First-principles data

| Crystal | Space group | System | Method | Remark | Result |
|---|---|---|---|---|---|
| ordered ZnSiAs0.5P1.5 | C2, #5 | C dopant on a P site (CP), 2b (0 0.74 0.5), allowed μi giving the lowest defect E_form | r²SCAN with HSE06 band edges | - | energy of formation for net charge 0 with the electron chemical potential at the VBM 2.44 eV; energy of formation for net charge -1 with the electron chemical potential at the VBM 2.47 eV |
| NASICON-type BaZr4(PO4)6 | - | F dopant on an O site (FO), 18f (0.07, 0.22, 0.7), growth conditions giving the lowest defect formation energy | r²SCAN with HSE06 band edges | - | energy of formation for net charge +1 with the electron chemical potential at the VBM -2.82 eV; energy of formation for net charge 0 with the electron chemical potential at the VBM 1.82 eV; energy of formation for net charge -1 with the electron chemical potential at the VBM 5.58 eV |
| 8H-silicon carbide | - | Li interstitial defect (Li_i), optimal growth conditions for forming the defect | r²SCAN with HSE06 band edges | - | energy of formation for net charge +1 with the electron chemical potential at the VBM -0.19 eV |
| RbPaS3 | Pm-3m, #221 | S interstitial (S_i), optimal growth conditions for forming the defect | r²SCAN+rVV10 with HSE06 band edges | further charges may be stable | energy of formation for net charge 0 with the electron chemical potential at the VBM 0.15 eV; energy of formation for net charge -1 with the electron chemical potential at the VBM 2.03 eV; energy of formation for net charge -2 with the electron chemical potential at the VBM 3.34 eV |
| rock-salt lead selenide | Fm-3m, #225 | O dopant on a Se site (OSe), optimal growth conditions for forming the defect | r²SCAN+rVV10 with HSE06 band edges | - | energy of formation for net charge 0 with the electron chemical potential at the VBM 0.75 eV |
| Y(SeO3)F | P2_1/m, #11 | F interstitial (F_i), optimal growth conditions for forming the defect | r²SCAN with HSE06 band edges | - | energy of formation for net charge 0 with the electron chemical potential at the VBM 1.49 eV; energy of formation for net charge -1 with the electron chemical potential at the VBM 2.76 eV |
| SrCu2GeS4 | P3_221, #154 | H interstitial defect (H_i), optimal growth conditions for forming the defect | r²SCAN with HSE06 band edges | - | energy of formation for net charge +1 with the electron chemical potential at the VBM 1.00 eV; energy of formation for net charge 0 with the electron chemical potential at the VBM 1.85 eV; energy of formation for net charge -1 with the electron chemical potential at the VBM 2.72 eV |
| CaY2S4 | Pnma, #62 | N dopant on a S site (NS), Wyckoff 4c, x = 0.47, y = 0.25, z = 0.12, in the chemical potential limit that most favors the defect | r²SCAN with HSE06 band edges | - | energy of formation for net charge +2 with the electron chemical potential at the VBM 1.92 eV; energy of formation for net charge 0 with the electron chemical potential at the VBM 2.33 eV; energy of formation for net charge -1 with the electron chemical potential at the VBM 2.88 eV |
| antifluorite magnesium silicide | - | Li dopant on a Mg site (LiMg), optimal growth conditions for forming the defect | r²SCAN with HSE06 band edges | - | energy of formation for net charge 0 with the electron chemical potential at the VBM 0.47 eV; energy of formation for net charge -1 with the electron chemical potential at the VBM 0.49 eV |
| CuHg2AlS4 | I-4, #82 | Al on the Cu site (AlCu), optimal growth conditions for forming the defect | r²SCAN with HSE06 band edges | further charges may be stable | energy of formation for net charge +2 with the electron chemical potential at the VBM -1.23 eV; energy of formation for net charge +1 with the electron chemical potential at the VBM 0.07 eV; energy of formation for net charge 0 with the electron chemical potential at the VBM 1.40 eV |
| TbHo3S6 | P2_1/m, #11 | Zr dopant on a Ho site (ZrHo), 2e (0.16, 0.25, 0.58), under optimal growth conditions for forming this defect | r²SCAN with HSE06 band edges | - | energy of formation for net charge +1 with the electron chemical potential at the VBM -1.52 eV; energy of formation for net charge 0 with the electron chemical potential at the VBM 0.34 eV |
| In6S7 | P21/m | F on S's site, site 2e at 0.83 0.25 0.97, in the growth that favours it most | r²SCAN with HSE06 band edges | - | energy of formation for net charge +1 with the electron chemical potential at the VBM 0.15 eV; energy of formation for net charge 0 with the electron chemical potential at the VBM 0.95 eV; energy of formation for net charge -1 with the electron chemical potential at the VBM 1.86 eV |
| LiGaW2O8 | P2/c | N on O's site, site 4g at 0.39 0.12 0.91, in the growth that favours it most | r²SCAN with HSE06 band edges | further charges may be stable | energy of formation for net charge +3 with the electron chemical potential at the VBM -1.48 eV; energy of formation for net charge +1 with the electron chemical potential at the VBM 1.47 eV; energy of formation for net charge 0 with the electron chemical potential at the VBM 3.11 eV; energy of formation for net charge -1 with the electron chemical potential at the VBM 5.12 eV |
| Ag2HgSiS4 | I-42m | N on S's site, in the growth that favours it most | r²SCAN with HSE06 band edges | - | energy of formation for net charge -1 with the electron chemical potential at the VBM 3.64 eV |
| Cu2ZnSiS4 | Pmn21 | Li on Zn's site, in the growth that favours it most | r²SCAN with HSE06 band edges | - | energy of formation for net charge 0 with the electron chemical potential at the VBM 0.73 eV; energy of formation for net charge -1 with the electron chemical potential at the VBM 0.90 eV |
| Hf3SnO8 | P2, #3 | N dopant on an O site (NO), 2e (0.23, 0.92, 0.33), under optimal growth conditions for forming this defect | r²SCAN with HSE06 band edges | - | energy of formation for net charge +1 with the electron chemical potential at the VBM 1.71 eV; energy of formation for net charge 0 with the electron chemical potential at the VBM 3.04 eV; energy of formation for net charge -1 with the electron chemical potential at the VBM 5.54 eV |
| BaCu6Ge2S8 | Pbcm, #57 | Al dopant on a Ge site (AlGe), Wyckoff position 4d (0.46, 0.96, 0.25), growth conditions most favorable for the defect | r²SCAN with HSE06 band edges | - | energy of formation for net charge 0 with the electron chemical potential at the VBM 0.77 eV; energy of formation for net charge -1 with the electron chemical potential at the VBM 0.86 eV |
| ordered InAs0.25P0.75 | Amm2, #38 | Si dopant on a P site (SiP), 2b (0.5 0 0.37), allowed μi giving the lowest defect E_form | r²SCAN+rVV10 with HSE06 band edges | - | energy of formation for net charge +1 with the electron chemical potential at the VBM 2.17 eV; energy of formation for net charge 0 with the electron chemical potential at the VBM 1.47 eV; energy of formation for net charge -1 with the electron chemical potential at the VBM 1.49 eV |
| Ba2GeTe2Se2 | P2_1/m, #11 | Se vacancy (VSe), optimal growth conditions for forming the defect | r²SCAN+rVV10 with HSE06 band edges | further charges may be stable | energy of formation for net charge +2 with the electron chemical potential at the VBM 0.34 eV; energy of formation for net charge +1 with the electron chemical potential at the VBM 0.82 eV; energy of formation for net charge 0 with the electron chemical potential at the VBM 0.93 eV |
| MgSn2O5 | Cmcm, #63 | Fe dopant on a Sn site (FeSn), optimal growth conditions for forming the defect | r²SCAN with HSE06 band edges | further charges may be stable | energy of formation for net charge +1 with the electron chemical potential at the VBM -0.19 eV; energy of formation for net charge 0 with the electron chemical potential at the VBM 1.16 eV; energy of formation for net charge -1 with the electron chemical potential at the VBM 3.28 eV |
| Sr3GaN3 | P6_3/m, #176 | Ga on the Sr site (GaSr), optimal growth conditions for forming the defect | r²SCAN with HSE06 band edges | further charges may be stable | energy of formation for net charge +1 with the electron chemical potential at the VBM 0.93 eV |
| defect chalcopyrite zinc aluminum telluride | - | F dopant on a Te site (FTe), optimal growth conditions for forming the defect | r²SCAN+rVV10 with HSE06 band edges | - | energy of formation for net charge +1 with the electron chemical potential at the VBM 0.80 eV; energy of formation for net charge 0 with the electron chemical potential at the VBM 2.57 eV; energy of formation for net charge -1 with the electron chemical potential at the VBM 3.52 eV |
| Ca3In2Si3O12 | Ia-3d | Sn on In's site, in the growth that favours it most | r²SCAN with HSE06 band edges | - | energy of formation for net charge +1 with the electron chemical potential at the VBM -3.41 eV; energy of formation for net charge -1 with the electron chemical potential at the VBM 6.26 eV |
| rhombohedral perovskite BiAlO3 | - | Bi on Al's site, in the growth that favours it most | r²SCAN with HSE06 band edges | further charges may be stable | energy of formation for net charge 0 with the electron chemical potential at the VBM 3.39 eV |